Calculated properties

Compound  Space group  Theory  Eg (PBE0) [eV]  experimental value
chalcopyrite AgGaSe2  I-42d  PBE0  2.05  band gap = 1.8 eV (chalcopyrite, 298 K, direct)
hexagonal La2O3  P-3m1  PBE0  6.03  band gap = 5.5 eV